Simulation summary

Formula; Space group; Method; Remark; Mixing enthalpy with respect to P4/mmm Zr3Zn2In and P4/mmm Zr3Zn2Sn [meV per atom]
Zr6Zn4InSn; I4/mmm; optB86b-vdW; doubtful: it includes the strain energy of another functional's geometry; -8.781